Calculated properties

Compound	Space group	Theory	Remark	Result
Li13 N7 Zn4	R-3m	r2SCAN	-	total magnetic moment per formula unit 0.00 μB
CrCu3Te4	P-43m	optB88-vdW	other calculations of this phase find no net moment	net magnetic moment per f.u. 1.00 μ_B
CeAl(BO3)2	R-3	r2SCAN+U	-	net magnetic moment 1.0 μB/formula unit
BiRhRuO6	C2	r2SCAN+rVV10	-	magnetic moment per formula unit 0.00 μB